{"compound": "Yb4Mg3H14", "space_group": "P-62m", "method": "r2SCAN meta-GGA", "bulk modulus of elasticity [GPa]": 57}
{"compound": "WOCl3", "space_group": "P42/mnm, tetragonal", "method": "r²SCAN+U+rVV10", "bulk modulus of elasticity [GPa]": 16}